Calculations on BaGe2NbN5 (space group P2_1, monoclinic) with r2SCAN meta-GGA yield a magnetic moment per formula unit of 0.00 μB.